Computed values

* CsBaCrF6 [Imma, No. 74]: r²SCAN+U shifted to the HSE06 gap refractive index extrapolated to infinite wavelength 1.49, ε_inf 2.23, optical constant n at 589 nm 1.50, Δn (long-wavelength limit) 0.023, 589 nm birefringence 0.023, Abbe no. 76
* LiSrAs [P4/nmm, No. 129], lattice parameters set to LiSrP values: HISS+SOC (remark: without LO-TO splitting) highest optical phonon frequency at Γ 429 cm^-1
* Mg2Al2Se5 [P-3m1, No. 164]: r²SCAN+rVV10 % change in a per 1% change in cell volume 0.21, percent c-axis strain at 1% volumetric strain 0.57
* Tl2PbGe2S6 [C2/c, No. 15]: r²SCAN+rVV10 average Bader volume per Tl atom 31.2 Å3, average Bader volume per Pb atom 24.3 Å3, average Bader volume per Ge atom 12.3 Å3, average Bader volume per S atom 29.2 Å3